Crystal; Symmetry; Case; Functional; Unpaired electron count at charge +3; Unpaired electron count at charge +2; Unpaired electron count at charge +1; Unpaired electron count at charge 0; Unpaired electron count at charge -1
GaAl3N4; Pmn21; N vacancy, site 4b at 0.24 0.66 0.38; r2SCAN with HSE06 band edges; 0.00; 1; 0.00; 1; 0.00